Computed values

Ga7S10 [R32]
functional: r²SCAN
square root of the c-axis mean-square displacement (MSD) of Ga at 298 K: 0.097 Å
u_rms,⊥c(Ga, 298 K): 0.104 Å
square root of the c-axis mean-square displacement (MSD) of S at 298 K: 0.110 Å
u_rms,⊥c(S, 298 K): 0.106 Å

monoclinic Na2PdP2O7 [C2/c], 600 K
functional: r²SCAN
κL: 1.2 W m-1 K-1
monoisotopic lattice thermal conductivity: 1.2 W m-1 K-1
phonon thermal conductivity for a grain size of 100 nm: 1.2 W m-1 K-1
phonon thermal diffusivity: 0.44 mm²/s
CV/V: 2.80 MJ/(m³ K)
mode-heat-capacity-weighted average anharmonic linewidth as a percentage of frequency: 6.8

monoclinic FeHf(SO4)3 [Cc]
functional: r2SCAN+U
Fe 3d PDOS per atom integrated over occupied states: 6.1
centroid of the occupied Fe 3d PDOS (E_VBM = 0): -3.29 eV
Hf 5d PDOS per atom integrated over occupied states: 1.6
centroid of the occupied Hf 5d PDOS (E_VBM = 0): -6.67 eV
S 3p PDOS per atom integrated over occupied states: 1.2
centroid of the occupied S 3p PDOS (E_VBM = 0): -8.43 eV

YMoN3 [Pmc21]
functional: r²SCAN
E above hull: 34 meV per atom
cohesive energy of the solid: 5.90 eV per atom
theoretical density: 5.79 g/cm^3

Ra2ScO3Cl [P4/nmm]
functional: r²SCAN
average Bader charge of Ra: 1.58 e
average Bader charge of Sc: 2.01 e
average Bader charge of O: -1.45 e
average Bader charge of Cl: -0.83 e

cubic Fr2AgCmCl6 [Fm-3m]
functional: r2SCAN+rVV10
remark: without LO-TO splitting
top zone-centre optical mode: 296 cm^-1

monoclinic SrN [C2/m], P atom occupying a N lattice site (P(N)) (6-fold site), 1 out of 16
functional: GGA-PBEsol
energy of substitution: -0.10 eV

SrAl2SiO3N2 [P212121], (001) surface
functional: DD-RSH-CAM, as a correction to r2SCAN
surface electron affinity (EA) from the DD-RSH-CAM hybrid functional: -0.02 eV
IP (DD-RSH-CAM, most stable surface): 6.74 eV